Within PET-OMAD-S (machine-learned potential), Li₃Bi in Immm is found to have an elastic Debye temperature of 239.8 K.